Computed values

## CrSe₃Ti in No. 11
HSE results
calculated VBM–CBM gap: 0.5 eV

## IrNb₈ in No. 69
r²SCAN results
K0: 199 GPa